We ran PBEsol on Ga2SbP (space group P-4m2, #115) and found that its volume of the conventional unit cell (4 atoms) is 96.25 Å³ and its volume per atom is 24.06 Å³.

We ran SevenNet-0 (machine-learned potential) on Ni2Ge (dinickel germanide) (space group P63/mmc, #194) and found that its volume of the conventional unit cell (Z = 2) is 71.12 Å³.

When Cs2CeBr6 (space group P-31m, #162) is calculated with r2SCAN+rVV10, the volume of the conventional unit cell is 411.4 Å³, the number of atoms in the cell is 9 and the volume per atom is 45.71 Å³.

When ScRu3C (space group Pm-3m) is calculated with r2SCAN, the volume of the conventional unit cell is 66.75 Å³, the number of formula units Z is 1 and the volume per atom is 13.35 Å³.